Q: What does PBEsol give for Sr2InNbO6 (space group Fm-3m)?
A: The volume of the unit cell is 540.4 Å³, the number of formula units Z is 4 and the volume per atom is 13.51 Å³.

Q: What does HSE06 give for Y4AsSb3 (space group Cmmm)?
A: The volume of the unit cell is 453.7 Å³ and the number of formula units Z is 2.